Q: What does r2SCAN give for MgIrAgIn [F-43m, no. 216]?
A: The energy above the convex hull is 79 meV atom⁻¹, the E_coh is 3.76 eV/atom, the electronic DOS g(EF) is 0.39 per eV per atom, the bare linear specific-heat coefficient γb is 3.72 mJ/(mol K²), the ρ is 10.71 g/cm3 and the formation enthalpy with spin-orbit coupling is -0.216 eV/atom.

Task: estimate the r2SCAN result for CaMgPt2Ga2 [P-3m1, no. 164].
Answer: energy above the convex hull 0.0 meV atom⁻¹, E_coh 4.36 eV/atom, electronic DOS g(EF) 0.41 per eV per atom, bare linear specific-heat coefficient γb 5.88 mJ/(mol K²), ρ 8.71 g/cm3 and formation enthalpy with spin-orbit coupling -0.863 eV/atom